Calculated properties

We ran PET-OMat-S (machine-learned potential) on TlLi₂Cl₃ [No. 71] and found that its unit cell volume is 277.9 Å³ and its number of atoms in the cell is 12.
We ran DFT-PBE on K3Mo10O30 [C2/m] and found that its cell volume (86 atoms) is 1295 Å³.
When In₃Cu [No. 221] is calculated with DFT-PBEsol, the unit cell volume (Z = 1) is 84.01 Å³.
We ran PET-OMAD-S (machine-learned potential) on Ga₂In₄Sb₃As₃ [No. 8] and found that its cell volume V is 703.4 Å³ and its number of atoms in the cell is 24.
When Ca₄Ni₄MnO₂₈P₇ [No. 1] is calculated with r2SCAN+U, the unit-cell volume is 501.6 Å³ and the number of atoms in the cell is 44.
When ZrCoO₃ [No. 148] is calculated with rigid-ion Morse (force field), the conventional cell volume (hexagonal axes, Z = 6) is 360.0 Å³.
We ran DFT-PBE on Fe₇Ca₂P₄ [No. 31] and found that its unit cell volume is 362.4 Å³ and its number of formula units Z is 2.
When Al₂InAs₃ [No. 119] is calculated with GFN1-xTB (tight binding) (remark: doubtful: it relaxed to a cell whose proportions differ from the given one's by over 8%), the unit-cell volume (12 atoms) is 276.2 Å³ and the volume per atom is 23.02 Å³.
When YLaS₂ [No. 123] is calculated with HISS, the unit cell volume (Z = 1) is 92.59 Å³.
When GaMg₈ [No. 139] is calculated with DFT-r2SCAN, the conventional cell volume (Z = 2) is 387.5 Å³.
We ran r2SCAN+U on Sr2InWO6 [P21/c] and found that its cell volume V (20 atoms) is 266.8 Å³ and its volume per atom is 13.34 Å³.
When NaAsS₂ [No. 15] is calculated with PET-OMat-S (machine-learned potential), the cell volume is 374.8 Å³ and the number of atoms in the cell is 16.